Computed values

## hcp tin (P63/mmc)
PET-MAD-S 1.6 (machine-learned potential) results
energy relative to the β-tin structure: 111.7 meV/atom